La6Mg23Ir (Fm-3m, #225); r2SCAN meta-GGA; K_0: 39 GPa
LaPd3 on an O-terminated diamond(001) substrate; r2SCAN with HSE06 band edges (remark: this method failed its lab check); Φ_Bn: 4.32 eV; Φ_Bp: 0.98 eV
Bi2Ge2Te5 (R3m, #160); r2SCAN + spin-orbit coupling (remark: The undoped crystal's own electrons and holes change the coefficient by 10 μV/K or more up to 10¹⁹ per cm³ at 300 K, up to 10²⁰ at 600 K and up to 10²⁰ at 900 K, and the second set's often at heavier doping and lower temperature too. Those values, of which some even have their sign reversed, hang on the overlap, and on giving electrons and holes the same relaxation time. r2SCAN can close a real gap. HSE06 gives these bands no gap); intrinsic carrier concentration n_i at T = 300 K: 2.5e+19 cm⁻³; intrinsic carrier concentration n_i at T = 600 K: 6.7e+19 cm⁻³; intrinsic carrier concentration n_i at T = 900 K: 1.3e+20 cm⁻³
Mg3PdPt2Ga3 (P-62m, #189); r2SCAN meta-GGA; Bader partial charge averaged over Mg sites: 1.62 e; Bader partial charge averaged over Pd sites: -1.28 e; Bader partial charge averaged over Pt sites: -1.93 e; Bader partial charge averaged over Ga sites: 0.10 e
HfTi2N3 (Immm, #71); r2SCAN meta-GGA; hafnium 5d density of states at the Fermi energy per eV per hafnium atom: 0.25; titanium 3d density of states at the Fermi energy per eV per titanium atom: 0.89; nitrogen 2p density of states at the Fermi energy per eV per nitrogen atom: 0.10
MnZrSe4 (C2/m, #12), T/K = 600; r2SCAN+rVV10; cubic anharmonic force as a percentage of the harmonic force at classical thermal displacements: 27; four-phonon share of heat-carrying phonon scattering in per cent: 15; percentage of κ_lat carried by phonon coherences: 7
lead sesquioxide (Pb2O3) (P21/c, #14), Pb monovacancy, 4e site (0.39, 0.74, 0.85), in equilibrium with the decomposition products of the host; r2SCAN with HSE06 band edges (remark: further charges may be stable; From another starting structure this defect rearranged the whole cell, so a lower form exists, its energies are upper limits, and its levels may be wrong); defect formation energy at mid-gap: 1.28 eV
Bi2FeTiO6 (P1, #1); r2SCAN+U and HSE06; highest LO frequency of the IR-active modes: 692 cm^-1
InGaAs2 (R-3m, #166), -0.75% (11-20) biaxial strain; r2SCAN-L; density of electronic states g(E) within roughly 0.2 eV on either side of the Fermi level: 0.553 states/eV per atom; Fermi velocity averaged over the Fermi surface: 7.252 10⁵ m/s
CdBe2Se3 (Fdd2), Cd vacancy; r2SCAN with HSE06 band edges (remark: further charges may be stable); number of unpaired electrons in the +2 charge state: 0.00; number of unpaired electrons in the 0 charge state: 0.00; number of unpaired electrons in the -1 charge state: 1; number of unpaired electrons in the -2 charge state: 0.00
SrNb2Se6 (C2/m, #12); SevenNet-0 (machine-learned potential); formation energy: -0.90 eV atom⁻¹
ThPoS (Pnma, #62); r2SCAN+rVV10 shifted to the HSE06 gap; refractive index in the long-wavelength limit: 3.47; optical dielectric constant: 12.1; refractive index at 589 nm: 4.20; optical birefringence (λ → ∞): 0.109; optical birefringence at 589 nm: 0.181; direct absorption edge (α = 1 μm⁻¹): 1.06 eV
lanthanum orthoantimonate (LaSbO4) (P21/c, #14); r2SCAN with HSE06 band edges (remark: only lower bounds); p-type doping limit above the VBM: 1.22 eV; n-type doping limit below the CBM: 0.66 eV
Ni3CoF8 (C222, #21), T/K = 300; r2SCAN+U; ω at 50% κ_ph accumulation (100 nm grains): 73 cm^-1; ω at 90% κ_ph accumulation (100 nm grains): 191 cm^-1
MgAl2GeN4 (Pmn21); evGW0 from r2SCAN; E_g^dir (evGW₀): 5.68 eV
AuIn2SnBi (P3m1); HISS; volume per atom: 27.1 Å³ per atom